compound, symmetry, theory, "area-weighted surface energy of the Wulff shape (MLIP-relaxed slabs, no DFT relaxation) [J/m²]", "relative area of the predominant {hkl} family on the equilibrium crystal shape (ECS), from MLIP-optimized slabs without DFT reoptimization [%]", "Wulff shape flatness (MLIP-relaxed slabs, no DFT relaxation)", equilibrium crystal shape (ECS) elongation from MLFF-relaxed slabs without DFT relaxation, "equilibrium morphology sphericity (slabs optimised by ML potential, not by DFT)"
CdB14As4P12, P-42m, "a learned potential, on slabs that it relaxed and DFT didn't", 1.50, 46, 1.91, 1, 0.85